ScSeF (P4/nmm)
functional: GGA-PBEsol
cell volume V (Z = 2): 88.66 Å³
volume per atom: 14.78 Å³

Cd3Pb3STe5 (Pmmm, #47)
functional: r2SCAN meta-GGA
cell volume V: 363.4 Å³
number of formula units Z: 1

Ca9Li3Mg34Nd3Zn9 (R3m, #160)
functional: r2SCAN meta-GGA
cell volume V (hexagonal axes, 174 atoms): 4105 Å³

CsHS (P21/m, #11)
functional: PET-OMat-S+D3(BJ) (machine-learned potential)
cell volume V (6 atoms): 180.3 Å³

BrLuO3Ti (C2/m, #12)
functional: optB86b-vdW
cell volume V: 363.6 Å³
number of formula units Z: 4

Rb2BaMo2O8 (R-3m)
functional: r2SCAN meta-GGA
cell volume V (hexagonal axes): 709.0 Å³
number of formula units Z: 3

AlB2N2P (P3m1, #156)
functional: GGA-PBEsol
cell volume V (6 atoms): 56.33 Å³

Fr2ThSe3 (C2/m)
functional: r2SCAN+rVV10
cell volume V (24 atoms): 931.0 Å³
volume per atom: 38.79 Å³

CrN4Nb3 (Pm-3m, #221)
functional: GGA-PBE
cell volume V: 83.60 Å³
number of atoms in the cell: 8

Ag3LiSe4Zr (P-43m, #215)
functional: SevenNet-0 (machine-learned potential)
cell volume V: 245.1 Å³
number of atoms in the cell: 9
volume per atom: 27.23 Å³

AlHfN3Ti3 (P-3m1, #164)
functional: PET-OMat-S (machine-learned potential)
cell volume V: 192.5 Å³
number of formula units Z: 2

Ba2NiWO6 (Fm-3m)
functional: HSE06 hybrid DFT
cell volume V: 524.8 Å³
number of atoms in the cell: 40

Ag2Cl6Re (Fm-3m, #225)
functional: r2SCAN meta-GGA
cell volume V (Z = 4): 843.8 Å³

CFKMgO3 (P-6c2, #188)
functional: HSE06 hybrid DFT
cell volume V: 184.1 Å³
number of atoms in the cell: 14

Al3CoNi2 (P21/m, #11)
functional: GGA-PBEsol
cell volume V: 139.0 Å³
number of formula units Z: 2
volume per atom: 11.58 Å³

AgPt8 (I4/mmm, #139)
functional: SevenNet-l3i5 (machine-learned potential)
cell volume V: 287.1 Å³
number of atoms in the cell: 18

Mg2O3Zn (Immm, #71)
functional: GGA-PBEsol
cell volume V (Z = 2): 113.7 Å³

BaCaCo2O5 (P4/mmm, #123)
functional: r2SCAN meta-GGA
cell volume V (9 atoms): 110.8 Å³
volume per atom: 12.31 Å³

CdHg3S3Te (Pmn21, #31)
functional: PET-OMat-S (machine-learned potential)
cell volume V: 465.1 Å³
number of formula units Z: 2
volume per atom: 29.07 Å³

Cl5Cu6I (Cmmm, #65)
functional: GGA-PBEsol
cell volume V: 407.5 Å³
number of formula units Z: 2

O3SrTi (R3m, #160)
functional: GGA-PBEsol
cell volume V (hexagonal axes): 178.0 Å³
number of atoms in the cell: 15

CdCl2 (R-3m)
functional: DFT-LDA
cell volume V (hexagonal axes): 206.7 Å³
number of formula units Z: 3

GaReCl8 (Cmcm)
functional: r2SCAN+rVV10
cell volume V (Z = 4): 1035 Å³
volume per atom: 25.87 Å³

Bi2CaSe3Te (P2/m, #10)
functional: r2SCAN meta-GGA
cell volume V: 433.2 Å³
number of formula units Z: 2